## Mo2ZnO4 (space group Fd-3m), -0.75% uniaxial strain along [110]
PBEsol+DMFT results
remark: doubtful: the k-mesh, or the interpolation on it, may be too coarse
Sommerfeld constant: 6.398 mJ/(mol K²)

## tetragonal Pt3Ni5 (space group P4/mmm, #123)
r2SCAN meta-GGA results
E_hull: 37 meV per atom
atomisation energy per atom: 5.11 eV/atom
DOS at EF: 1.10 per eV per atom
unenhanced Sommerfeld coefficient γ: 20.64 mJ/(mol K²)
theoretical density: 14.59 g/cm³
formation energy with SOC: -0.068 eV/atom

## monoclinic Pd2IrRuLa8 (space group P2/m, #10)
r2SCAN meta-GGA results
E_hull: 65 meV per atom
atomisation energy per atom: 4.91 eV/atom
DOS at EF: 0.83 per eV per atom
unenhanced Sommerfeld coefficient γ: 23.6 mJ/(mol K²)
theoretical density: 6.90 g/cm³
formation energy with SOC: -0.485 eV/atom

## tetragonal Zn2NiCo11Ru2 (space group I4/mmm, #139), -1% (001) biaxial strain
PBEsol+DMFT results
Sommerfeld constant: 128.58 mJ/(mol K²)

## tetragonal Cr2V (space group I4/mmm, #139)
PET-OMAD-S (machine-learned potential) results
entropy S at T = 298.15 K: 70.05 J/(mol K)

## tetragonal PdZr2Sb3 (space group P-4m2, #115)
r2SCAN meta-GGA results
E_hull: 87 meV per atom
atomisation energy per atom: 4.52 eV/atom
DOS at EF: 0.45 per eV per atom
unenhanced Sommerfeld coefficient γ: 6.36 mJ/(mol K²)
theoretical density: 8.04 g/cm³
formation energy with SOC: -0.667 eV/atom

## cubic PtFe3 (space group Pm-3n, #223)
r2SCAN meta-GGA results
E_hull: 0.0 meV per atom
atomisation energy per atom: 5.13 eV/atom
DOS at EF: 0.51 per eV per atom
unenhanced Sommerfeld coefficient γ: 4.84 mJ/(mol K²)
theoretical density: 11.42 g/cm³
formation energy with SOC: -0.206 eV/atom

## C54 titanium disilicide (TiSi2)
PBEsol+DMFT results
Sommerfeld constant: 2.904 mJ/(mol K²)
experimental value: Sommerfeld coefficient = 3.36 mJ/(mol K²) (face-centred orthorhombic, single crystal, low-temperature heat capacity)

## monoclinic Zn3PtSc6 (space group P2_1/m, #11)
r2SCAN meta-GGA results
E_hull: 75 meV per atom
atomisation energy per atom: 3.92 eV/atom
DOS at EF: 0.66 per eV per atom
unenhanced Sommerfeld coefficient γ: 15.4 mJ/(mol K²)
theoretical density: 5.66 g/cm³
formation energy with SOC: -0.488 eV/atom

## orthorhombic Ir5Ru (space group Cmmm, #65), +1% (001) biaxial strain
PBEsol+DMFT results
Sommerfeld constant: 13.212 mJ/(mol K²)

## Mn2Pd6Sb (space group C2/m)
r2SCAN meta-GGA results
E_hull: 72 meV per atom
atomisation energy per atom: 4.13 eV/atom
DOS at EF: 0.56 per eV per atom
unenhanced Sommerfeld coefficient γ: 11.79 mJ/(mol K²)
theoretical density: 10.3 g/cm³
formation energy with SOC: -0.391 eV/atom

## Cu2Ru3O8 (space group C2/m)
r2SCAN meta-GGA results
E_hull: 109 meV per atom
atomisation energy per atom: 4.75 eV/atom
DOS at EF: 0.10 per eV per atom
unenhanced Sommerfeld coefficient γ: 3.1 mJ/(mol K²)
theoretical density: 6.59 g/cm³

## NbMo2O8 (space group P-3m1)
PBEsol+DMFT results
Sommerfeld constant: 14.97 mJ/(mol K²)

## monoclinic RhInF6 (space group C2/m, #12)
r2SCAN+rVV10 results
vibrational entropy at 50 K: 20.0 J/(mol K)
vibrational entropy at 100 K: 58.4 J/(mol K)
vibrational entropy at 200 K: 132.8 J/(mol K)
vibrational entropy at 298 K: 192.8 J/(mol K)
vibrational entropy at 600 K: 317.6 J/(mol K)
vibrational entropy at 1000 K: 416.0 J/(mol K)

## cubic Ru3ZrC (space group Pm-3m, #221)
a learned potential, harmonic, on a structure that the potential relaxed and DFT didn't results
first phononic band gap edge ratio from a machine-learned interatomic potential (upper/lower, 1 when there is no gap): 1.56
vibrational zero-point energy calculated with a machine learning force field: 51.5 meV per atom
S_vib (298 K, MLIP): 123.5 J/(mol K)

## hexagonal PdTaGe (space group P-6m2, #187)
PBEsol+DMFT results
Sommerfeld constant: 5.643 mJ/(mol K²)

## hexagonal In2Rh4LaCa (space group P-6m2, #187)
r2SCAN meta-GGA results
E_hull: 108 meV per atom
atomisation energy per atom: 4.60 eV/atom
DOS at EF: 0.53 per eV per atom
unenhanced Sommerfeld coefficient γ: 10.00 mJ/(mol K²)
theoretical density: 8.32 g/cm³

## orthorhombic GaRuPuH2 (space group Cmcm, #63)
r2SCAN meta-GGA results
E_hull: 0.0 meV per atom
atomisation energy per atom: 3.93 eV/atom
DOS at EF: 0.51 per eV per atom
unenhanced Sommerfeld coefficient γ: 6.00 mJ/(mol K²)
theoretical density: 11.11 g/cm³
formation energy with SOC: -0.519 eV/atom

## rhombohedral Mn3W2Si (space group R-3m, #166)
r2SCAN meta-GGA results
E_hull: 50 meV per atom
atomisation energy per atom: 5.19 eV/atom
DOS at EF: 0.56 per eV per atom
unenhanced Sommerfeld coefficient γ: 7.98 mJ/(mol K²)
theoretical density: 12.21 g/cm³
formation energy with SOC: -0.131 eV/atom

## orthorhombic GaCu2LiS4 (space group Fmm2, #42)
PBEsol+DMFT results
remark: doubtful: the k-mesh, or the interpolation on it, may be too coarse
Sommerfeld constant: 14.152 mJ/(mol K²)

## monoclinic Ni2Zr2P3 (space group C2/m, #12)
r2SCAN meta-GGA results
E_hull: 30 meV per atom
atomisation energy per atom: 5.55 eV/atom
DOS at EF: 0.36 per eV per atom
unenhanced Sommerfeld coefficient γ: 6.02 mJ/(mol K²)
theoretical density: 6.19 g/cm³

## tetragonal GaPt8 (space group I4/mmm, #139)
r2SCAN meta-GGA results
E_hull: 8 meV per atom
atomisation energy per atom: 5.57 eV/atom
DOS at EF: 1.00 per eV per atom
unenhanced Sommerfeld coefficient γ: 21.24 mJ/(mol K²)
theoretical density: 19.9 g/cm³
formation energy with SOC: -0.194 eV/atom

## tetragonal EuCaRb2Sb2 (space group P-4m2, #115)
r2SCAN+rVV10 results
vibrational entropy at 50 K: 69.0 J/(mol K)
vibrational entropy at 100 K: 147.0 J/(mol K)
vibrational entropy at 200 K: 242.4 J/(mol K)
vibrational entropy at 298 K: 300.0 J/(mol K)
vibrational entropy at 600 K: 403.8 J/(mol K)
vibrational entropy at 1000 K: 480.0 J/(mol K)

## orthorhombic PtRh5 (space group Amm2, #38)
r2SCAN meta-GGA results
E_hull: 67 meV per atom
atomisation energy per atom: 5.43 eV/atom
DOS at EF: 1.70 per eV per atom
unenhanced Sommerfeld coefficient γ: 24.00 mJ/(mol K²)
theoretical density: 13.99 g/cm³
formation energy with SOC: 0.046 eV/atom